Calculated properties

akimotoite (magnesium metasilicate) was studied in r²SCAN, where its volume of the conventional unit cell (hexagonal axes) equals 262.3 Å³ and its number of atoms in the cell equals 30.